Computed values

HfAuAl (F-43m) by WC -> cell volume V 242.0 Å³, number of formula units Z 4
CuAgCoBr4 (I-4) by DFT-PBEsol -> cell volume V (Z = 2) 368.4 Å³
HfWSi2C4 (P3m1) by AM05 -> cell volume V 96.94 Å³, number of atoms in the cell 8, volume per atom 12.12 Å³
zinc-blende cadmium telluride (F-43m) by PW91 -> unit cell volume 292.7 Å³, number of formula units Z 4
AlMoCo6 (P4/mmm) by PET-OMat-S (machine-learned potential) -> volume of the unit cell 90.83 Å³, number of formula units Z 1
La4PAsSb2 (P2/m) by r2SCAN+D3(BJ)-ATM+SOC -> unit-cell volume 252.2 Å³, number of atoms in the cell 8
La2CrB10 (Pbam) by DFT-r2SCAN -> unit cell volume 281.8 Å³, number of formula units Z 2
TeO2Br2 (P4/mmm) by mBEEF -> volume of the unit cell 122.3 Å³, number of formula units Z 1